{"formula": "RhMg (B₂) structure at a richness in magnesium of 0.8", "xc": "GGA-PBE", "averaged work function [eV]": 3.08, "facet-to-facet variation in work function [meV]": 0, "mean surface stress [N/m]": -0.347}